Simulation summary

HfPtSi (Pnma, No. 62) by r²SCAN => volume of the conventional unit cell (Z = 4) 192.0 Å³
Ti2WPd (P4/mmm) by r²SCAN => volume of the conventional unit cell 62.84 Å³, number of formula units Z 1
H₄MgZnO₄ (C2/m, No. 12) by PET-OMat-S+D3(BJ) (machine-learned potential) => volume of the conventional unit cell 161.3 Å³, number of atoms in the cell 20, volume per atom 8.064 Å³
In₃As₂Sb (P3m1, No. 156) by PET-OMAD-S (machine-learned potential) => volume of the conventional unit cell (Z = 1) 181.9 Å³